DFT results

[r2SCAN] Ta2AuN (tantalum gold nitride) (space group P-6m2): volume per atom = 14 A^3/atom
[HSE06 defect energies with mass action] 10^20.6 cm⁻³ Nb-doped WSe2 from growth at 1100 °C and anion share 0.6: log₁₀ of the hole density in cm⁻³ = 20.60, log₁₀(solubility/cm⁻³) = 21.03, solute supersaturation Δμ = -0.291 eV
[HSE06] cobalt phosphoselenide (CoPSe) (space group Pca21): calculated band gap E_g = 1.7 eV
[PBEsol] Zr2CB (space group P-3m1), in the unit cell of Zr2CN: basal-plane resistivity scaling figure of merit (ρ_0λ) = 17.49 10⁻¹⁶ Ω m², ρ_0λ along c = 6.376 10⁻¹⁶ Ω m²
[r2SCAN] BaCu4Ge4 (space group I4/m), no spin: formation energy = -0.1 eV atom⁻¹
[PBEsol] intermetallic SrMg3Tl (space group P4/nmm): net magnetization = 0.0 μB/atom
[DD-r2SCANH with spin-orbit coupling] AlTaO4 (space group Pbcn): energy by which the lowest direct gap exceeds the band gap with the DD-r2SCANH functional = 0.04 eV
[PBEsol] hcp Mg (space group P63/mmc), -1.5% biaxial strain in the (0001) plane: resistivity ρ at 300 K = 4 μΩ-cm [experiment: unstrained Mg (hexagonal, P63/mmc): resistivity = 4.45 μΩ cm (298 K)]
[r2SCAN+rVV10] LiTlSb2 (lithium thallium antimonide) (space group Pmmm): hyperbolic window width ΔE = 0.60 eV, chroma C* = 7, L* value = 77, color coordinate a* = 7, b* = -3, lowest principal plasma energy = 3.77 eV
[r2SCAN+rVV10] arsenic trisulfide (As2S3) (space group Pna21): ρ_calc = 3.27 g/cm³, cohesion energy = 3.23 eV atom⁻¹ [experiment: As2S3 (phase not stated): density = 3490 kg/m³, cohesive energy = 3.32 eV per atom (heats of formation)]
[r2SCAN] MnBeSi (manganese beryllium silicide) (space group Imm2): ρ_calc = 4.95 g/cm³, cohesion energy = 4.04 eV atom⁻¹, DOS at E_F = 0.42 per eV per atom
[r2SCAN] shandite Ni3Sn2S2: electronic DOS in a window of about ±0.2 eV centered on the Fermi energy = 0.438 states/eV per atom
[r2SCAN] Li2PdP (lithium palladium phosphide) (space group R3m): resistivity ρ at 300 K = 22 μΩ-cm
[PBEsol with the coupling to phonons] intermetallic CaAcRh4 (space group F-43m): γ = 15.53 mJ/(mol K²)
[r2SCAN] intermetallic Ni4CdIn (space group F-43m): ρ_calc = 9.52 g/cm³, energy relative to competing phases = 100 meV/atom, cohesion energy = 3.66 eV atom⁻¹, DOS at E_F = 0.94 per eV per atom
[r2SCAN] FeAl (space group P4/mmm): ρ_calc = 5.45 g/cm³, energy relative to competing phases = 41 meV/atom, cohesion energy = 4.33 eV atom⁻¹, DOS at E_F = 0.50 per eV per atom [experiment: FeAl (Pm-3m): density = 5.56 g/cm³]
[r2SCAN] gallium antimonide (GaSb): volume per atom = 29 A^3/atom
[r2SCAN+rVV10 with independent particles and HSE06's gap] SnOF2 (space group C2/c): high-frequency dielectric constant ε_∞ in the independent-particle approximation = 2.77, Abbe number = 40.1, difference in optical absorption threshold between polarizations = 1.03 eV, abs. coeff. (589 nm) = 0.00 per μm
[PBEsol] HfZrTiN3 (space group P3m1), neutral Zr-on-Ti antisite, 24-atom cell, from the pure elements: formation energy = 0.1 eV
[PBE] BaNd2PtO5 (barium neodymium platinum oxide) (space group P4/mbm): ρ_calc = 8.36 g/cm³, energy relative to competing phases = -4 meV/atom
[PBEsol] InAl2AsP2 (space group Cm) (remark: doubtful): average electron effective mass = 0.33 mₑ
[r2SCAN] Mg2PdPt (space group P4/mmm): net magnetization = 0.0 μB/atom
[LDA] intermetallic RuPtCu2Al8 (space group C222), neutral Pt antisite on the Cu site (next to 8 Al and 2 Ru), 36-atom host supercell: electronic DOS in a window of about ±0.4 eV centered on the Fermi energy = 0.417 states/eV per atom
[r2SCAN] cubic rhenium trioxide, +2.4% (001) biaxial strain: calculated band gap E_g = 0.0 eV [experiment: unstrained ReO3 (Pm-3m): band gap = 0 eV (metallic, no gap)]